crystal; functional; remark; result
Ti3InN(110)/Bi2Ru2O7(110) stack; r²SCAN+rVV10; -; "work of separation 5.48 J/m²; shortest distance across 1.84 Å"
HfW2(111)/La2O2S(0001) stack; r²SCAN+rVV10; this method failed a lab check: work of separation; work of separation 1.98 J/m²
interface between Au(001) and ZrN(110); r²SCAN+rVV10; -; "work of separation 2.73 J/m²; work of adhesion (at most twice the metal's surface energy) 2.73 J/m²; contact angle 16.8 degrees; spacing 2.28 Å"
orthorhombic BiVO4(010)/Zn2PN3(100) stack; r²SCAN+rVV10; -; "work of separation 1.10 J/m²; shortest distance across 2.03 Å; interface dipole -0.0120 eV"
Ga4GeO8(20-1)/SrS2(100) stack; r²SCAN+rVV10; -; "work of separation 0.49 J/m²; shortest distance across 2.36 Å; interface dipole 1.08 eV"
AlAs(111)A/rhombohedral Al2O3(0001) stack; r²SCAN+rVV10; -; "work of separation 1.25 J/m²; shortest distance across 1.91 Å; interface dipole 0.665 eV"
Fm-3m Pd(111) on F-43m LiAlGe(110); r²SCAN+rVV10; this method failed a lab check: work of separation; work of separation 3.26 J/m²
SrCaGe(100)/ZnWO4(010) stack; r²SCAN+rVV10; -; "work of separation 1.12 J/m²; shortest distance across 2.32 Å; interface dipole -1.81 eV"
InGaAs2(100) [zincblende (110)]/Ba2PbO4(001) stack; r²SCAN+rVV10; -; "work of separation 0.701 J/m²; shortest distance across 1.77 Å; interface dipole 2.24 eV"
ErSb(100)/RbHgF3(100) stack, coincidence cell 4; r²SCAN+rVV10; this method failed a lab check: work of separation; work of separation 2.63 J/m²
SrO(100)/ZnSiAs2(100) stack; r²SCAN+rVV10; -; "work of separation 0.360 J/m²; shortest distance across 1.83 Å; interface dipole -2.03 eV"
tetragonal HfO2(101)/Rb2Te(111) stack; r²SCAN+rVV10; -; "work of separation 0.48 J/m²; shortest distance across 2.87 Å; interface dipole 1.80 eV"
Sb2Te3(0001)/hexagonal MoTe2(0001) stack; r²SCAN+rVV10; -; "work of separation 0.285 J/m²; shortest distance across 3.77 Å; interface dipole 0.00910 eV"
fcc Co(111)/CaF2(111) stack; r²SCAN+rVV10; this method failed a lab check: work of separation; work of separation 0.48 J/m²
SrY2O4(001)/SnO2(110) stack; r²SCAN+rVV10; -; "work of separation 1.16 J/m²; shortest distance across 2.04 Å; interface dipole -0.789 eV"
BaSe(100)/SrO2(001) stack; r²SCAN+rVV10; -; "work of separation 0.434 J/m²; shortest distance across 2.68 Å; interface dipole 0.140 eV"
P4/mmm TaRu(110) on R-3m RbLaO2(10-14); r²SCAN+rVV10; this method failed a lab check: work of separation; work of separation 1.72 J/m²
Sr3V2O8(0001)/Bi2OS2(001) stack; r²SCAN+rVV10; -; "work of separation 0.41 J/m²; shortest distance across 3.01 Å; interface dipole -1.04 eV"
Rh2O3(100)/Zn2PN3(100) stack; r²SCAN+rVV10; -; "work of separation 3.08 J/m²; shortest distance across 1.96 Å; interface dipole 0.75 eV"
Fd-3m NdMg2(111) on Fm-3m Al(111); r²SCAN+rVV10; -; "work of separation 2.05 J/m²; shortest distance across 2.80 Å; contact potential -0.83 eV"
CdSnAs2(110)/CuInTe2(110) stack; r²SCAN+rVV10; -; "work of separation 1.13 J/m²; shortest distance across 2.36 Å; interface dipole 0.0718 eV"
Ru(0001)/Ta2GaC(0001) stack; r²SCAN+rVV10; -; "work of separation 6.12 J/m²; shortest distance across 2.53 Å; contact potential 0.08 eV"
CuAl(001)/TiAl3(001) stack; r²SCAN+rVV10; -; "work of separation 3.02 J/m²; shortest distance across 2.35 Å; contact potential 0.11 eV"
I4/mmm Ba2SnO4(001) on Fm-3m CaS(100); r²SCAN+rVV10; -; "work of separation 1.06 J/m²; shortest distance across 2.58 Å; interface dipole -2.39 eV"
SiGe(110)/ZnGeAs2(110) stack; r²SCAN+rVV10; -; "work of separation 2.30 J/m²; shortest distance across 2.36 Å; interface dipole 0.23 eV"
WSi2(110)/Be2C(111) stack; r²SCAN+rVV10; this method failed a lab check: work of separation; work of separation 1.49 J/m²
ZrMo2(111)/LaNi2(111) stack; r²SCAN+rVV10; -; "work of separation 4.11 J/m²; shortest distance across 2.70 Å; contact potential -0.582 eV"
SrTl(110)/AlP(110) stack; r²SCAN+rVV10; this method failed a lab check: work of separation; work of separation 1.33 J/m²
Ni3Sn4(20-1)/NbB2(10-11) stack; r²SCAN+rVV10; -; "work of separation 2.38 J/m²; shortest distance across 2.00 Å; contact potential -0.0177 eV"
interface between Cu(111) and Ti-terminated Ti2SC(0001); r²SCAN+rVV10; -; "work of separation 4.07 J/m²; work of adhesion (at most twice the metal's surface energy) 3.71 J/m²; contact angle 0 degrees; spacing 2.28 Å"
GeSb2Te4(0001)/Sr2ZnN2(001) stack; r²SCAN+rVV10; -; "work of separation 0.67 J/m²; shortest distance across 3.34 Å"
interface between Pd(001) and NaCl(001); r²SCAN+rVV10; this method failed a lab check: a work of adhesion's change between two substrates; "work of separation 0.63 J/m²; work of adhesion (at most twice the metal's surface energy) 0.63 J/m²; contact angle 134 degrees"